At the r2SCAN meta-GGA level, Mg2ZrVN4 (P2/m) shows a mean distance from the V site to its 6 nearest neighbours of 2.097 Å.